{"compound": "Zr2VW2ReO16", "space_group": "Pm", "method": "r2SCAN+rVV10", "cell volume V (22 atoms) [Å³]": 309.8}